Simulation summary

Formula, Space group, Theory, Result
Cu4ScY, "F-43m, no. 216", r²SCAN, density of states at the Fermi level 0.83 per eV per atom
HgNa2S2, "Pbca, no. 61", r²SCAN, E above hull 0.0 meV/atom; cohesive energy Ec 2.63 eV atom⁻¹; density 4.17 g/cm3; formation energy with SOC -0.939 eV atom⁻¹